DFT results

[r2SCAN] Ca-Y-Pt-Cu compound CaYPtCu in Amm2, No. 38: modulus of rigidity (G) = 27.4 GPa, modulus of elasticity = 72.6 GPa, Poisson coefficient = 0.32, volumetric mass density = 7.17 g/cm3, hydrostatic bulk modulus = 67.8 GPa, elastic anisotropy (universal index) = 0.27
[r2SCAN with HSE06 band edges] Mg2GaSbN4 in Pmn21, Mg vacancy, in equilibrium with the phases into which the crystal would decompose (remark: further charges may be stable): formation energy in the +2 charge state with the Fermi level at the valence band maximum = 2.91 eV, formation energy in the +1 charge state with the Fermi level at the valence band maximum = 4.50 eV, formation energy in the 0 charge state with the Fermi level at the valence band maximum = 5.70 eV, formation energy in the -1 charge state with the Fermi level at the valence band maximum = 6.85 eV, formation energy in the -2 charge state with the Fermi level at the valence band maximum = 8.77 eV